## BiP3 (#146)
PET-OMAD-S (machine-learned potential) results
cell volume V (hexagonal axes, Z = 3): 278.8 Å³

## RhIn3 (#62)
GGA-PBEsol results
volume of the conventional unit cell: 323.7 Å³
number of atoms in the cell: 16

## La3AuN (#62)
r²SCAN results
volume of the unit cell (20 atoms): 514.0 Å³
volume per atom: 25.70 Å³

## Zr4SnSb7 (#6)
r²SCAN results
cell volume V (Z = 1): 290.2 Å³

## NbSi (#63)
SOGGA results
volume of the conventional unit cell (Z = 4): 119.9 Å³

## CoSi (cobalt monosilicide) (#12)
r²SCAN results
unit cell volume (16 atoms): 184.4 Å³
volume per atom: 11.53 Å³

## wurtzite zinc sulphide
r²SCAN results
volume of the unit cell (4 atoms): 78.34 Å³
volume per atom: 19.59 Å³

## CdZnSe2 (#26)
r²SCAN results
conventional cell volume: 205.4 Å³
number of formula units Z: 2

## Ti2WRuN4 (P-6m2)
HSE06 results
cell volume: 78.12 Å³
number of atoms in the cell: 8
volume per atom: 9.765 Å³

## Al4TeSe2S (#160)
PET-OMat-S+D3(BJ) (machine-learned potential) results
unit-cell volume (hexagonal axes): 599.5 Å³
number of formula units Z: 3
volume per atom: 24.98 Å³

## NaZnCl3 (Cmc21)
HSE06+D3(BJ) results
unit cell volume: 477.3 Å³
number of atoms in the cell: 20

## NbMoCr3C2 (#8)
OFR2 results
cell volume V: 148.9 Å³
number of atoms in the cell: 14

## Co4Pt4Ni (#139)
SevenNet-0 (machine-learned potential) results
unit cell volume: 235.9 Å³
number of atoms in the cell: 18

## orthorhombic uranium metal
PBEsol+SOC results
cell volume (4 atoms): 77.11 Å³

## KNaTe (F-43m)
SCAN results
cell volume: 467.4 Å³
number of atoms in the cell: 12
volume per atom: 38.95 Å³

## LuInAl2As4 (P4/mmm)
CHGNet 0.3.0 (machine-learned potential) results
conventional cell volume (8 atoms): 172.5 Å³
volume per atom: 21.56 Å³

## antifluorite Mg2Sn (Fm-3m)
GGA-PBE results
conventional cell volume: 314.7 Å³
number of atoms in the cell: 12

## NbCr3CN3 (#156)
PET-OMat-S (machine-learned potential) results
unit-cell volume: 72.80 Å³
number of atoms in the cell: 8
volume per atom: 9.100 Å³

## Sr3Ag2Zn2As4 (#164)
PET-OMAD-S (machine-learned potential) results
unit cell volume: 256.8 Å³
number of atoms in the cell: 11

## Gd2N (#166)
PBEsol+U results
volume of the conventional unit cell (hexagonal axes): 191.7 Å³
number of formula units Z: 3

## Ag2Al2Te3S (#5)
r²SCAN+rVV10 results
unit cell volume (16 atoms): 441.9 Å³

## CeCu2Si2 (#139)
SCAN results
volume of the conventional unit cell: 158.0 Å³
number of atoms in the cell: 10

## Y5HfZn6 (#71)
r²SCAN results
cell volume V (Z = 2): 518.9 Å³

## NbWMoSe6 (#8)
r²SCAN+D3(BJ)-ATM results
volume of the conventional unit cell: 380.0 Å³
number of formula units Z: 2

## BiTeBr (bismuth tellurobromide) (#186)
PET-MAD-S 1.6+D3(BJ) (machine-learned potential) results
volume of the conventional unit cell (Z = 2): 208.3 Å³
volume per atom: 34.71 Å³

## LiTaO2 (#160)
r²SCAN results
unit cell volume (hexagonal axes, 12 atoms): 115.0 Å³

## Pd6Cu2Zn (#69)
GGA-PBEsol results
unit cell volume (Z = 4): 491.8 Å³

## ZnSnGePAs (#1)
r²SCAN results
conventional cell volume: 109.8 Å³
number of atoms in the cell: 5

## ScAl2N3 (I-4m2)
r²SCAN results
cell volume V: 140.5 Å³
number of atoms in the cell: 12

## 3R-silver nickelate
GGA-PBE results
unit cell volume (hexagonal axes): 140.2 Å³
number of formula units Z: 3
volume per atom: 11.68 Å³

## K3BiF6 (#146)
GGA-PBEsol results
volume of the conventional unit cell (hexagonal axes): 596.1 Å³
number of atoms in the cell: 30

## In4GaPSb4 (#160)
HSE06 results
cell volume (hexagonal axes): 956.9 Å³
number of formula units Z: 3
volume per atom: 31.90 Å³